First-principles data

crystal; space group; case; functional; calculated minimum direct band gap [eV]
Sn2PbSiO8; Imm2; on the lattice of Sn2GeSiO8; evGW0@r2SCAN; 3.414